Calculated properties

[DFT-r2SCAN] Sc6SbTe2 (space group Pnma): elastic constant (C11) = 122 GPa, elastic constant (C12) = 55.1 GPa, elastic constant (C13) = 44.0 GPa, elastic constant (C22) = 108 GPa, elastic constant (C23) = 47.5 GPa, elastic constant (C33) = 138 GPa
[r2SCAN+rVV10] triclinic (C6H10N2)Cl2 (space group No. 2): elastic constant (C24) = -4.0 GPa, elastic constant (C25) = 1.9 GPa, elastic constant (C26) = 6.4 GPa, elastic constant (C34) = -1.5 GPa, elastic constant (C35) = 11.5 GPa, elastic constant (C36) = 3.6 GPa
[DFT-r2SCAN] rhombohedral magnesium metal (space group No. 166): elastic constant (C11) = 68.2 GPa, elastic constant (C12) = 29.6 GPa, elastic constant (C13) = 21.5 GPa, elastic constant (C33) = 73.0 GPa, elastic constant (C44) = 21.8 GPa, elastic constant (C14) = 0.1 GPa
[DFT-r2SCAN] tetragonal Mg5Zn4Al4 (space group No. 87): elastic constant (C11) = 91.7 GPa, elastic constant (C12) = 33.7 GPa, elastic constant (C13) = 55.4 GPa, elastic constant (C33) = 86.6 GPa, elastic constant (C44) = 30.2 GPa, elastic constant (C66) = 25.2 GPa